r2SCAN predicts that Ti₅Rh₄Cu [P4/mmm] has an electric field gradient (EFG) Vzz at copper nuclei of 2.93 ×10²¹ V/m², a η of the EFG at Cu of 0.00, a magnitude of e²qQ/h at the Cu site of 15.6 MHz and a highest pure quadrupole resonance frequency of copper of 7.80 MHz. r²SCAN+U+rVV10 gives NaMnBr₅ [P-1] an electric field gradient (EFG) Vzz at sodium nuclei of 0.23 ×10²¹ V/m², a η of the EFG at Na of 0.65, a magnitude of e²qQ/h at the Na site of 0.570 MHz and a highest pure quadrupole resonance frequency of sodium of 0.304 MHz. r2SCAN predicts that LiSrB₉O₁₅ [R3c] has an electric field gradient (EFG) Vzz at lithium nuclei of 0.046 ×10²¹ V/m², a η of the EFG at Li of 0.00, a magnitude of e²qQ/h at the Li site of 0.045 MHz, a highest pure quadrupole resonance frequency of lithium of 0.022 MHz, an electric field gradient (EFG) Vzz at strontium nuclei of 5.60 ×10²¹ V/m² and a η of the EFG at Sr of 0.00. r²SCAN+rVV10 predicts that C26H24Cl2FeN8O10S2 [P-1] has an electric field gradient (EFG) Vzz at chlorine nuclei of 1.25 ×10²¹ V/m², a η of the EFG at Cl of 0.24, a magnitude of e²qQ/h at the Cl site of 2.48 MHz and a highest pure quadrupole resonance frequency of chlorine of 1.25 MHz.